Within WC, zinc-blende SnSi is found to have a volume of the unit cell of 218.8 Å³ and a number of atoms in the cell of 8.
WZr$_4$ [#87] was studied in HSEsol, where its volume of the unit cell (10 atoms) equals 211.5 Å³ and its volume per atom equals 21.15 Å³.
Within DFT-r2SCAN, RhAgRb$_2$Cl$_6$ [#225] is found to have a volume of the unit cell of 1012 Å³ and a number of formula units Z of 4.
Rb2TlTaS4 [I-42m] was studied in r²SCAN+rVV10, where its volume of the unit cell (Z = 2) equals 484.0 Å³ and its volume per atom equals 30.25 Å³.
Within r²SCAN+rVV10+SOC, Zn$_4$Al$_6$Sr [#187] is found to have a volume of the unit cell of 194.3 Å³ and a number of formula units Z of 1.
Within PET-MAD-S 1.6 (machine-learned potential), MoSb [#187] is found to have a volume of the unit cell of 39.31 Å³ and a number of atoms in the cell of 2.
GdF3 [P63/m] was studied in HSEsol, where its volume of the unit cell equals 110.9 Å³ and its number of atoms in the cell equals 8.
Hg$_2$Ge$_2$SeS [#11] was studied in DFT-PBEsol, where its volume of the unit cell equals 284.8 Å³ and its number of formula units Z equals 2.
Si$_2$S$_3$O [#5] was studied in DFT-PBEsol, where its volume of the unit cell equals 242.0 Å³ and its number of formula units Z equals 2.
titanium [#225] was studied in spline MEAM (force field), where its volume of the unit cell (4 atoms) equals 71.30 Å³.
Al$_2$AsSb [#156] was studied in PBE+D3(BJ), where its volume of the unit cell equals 103.9 Å³ and its number of atoms in the cell equals 4.
Within rev-vdW-DF2, In$_2$Zn$_2$S$_2$Se$_3$ [#164] is found to have a volume of the unit cell (Z = 1) of 213.3 Å³.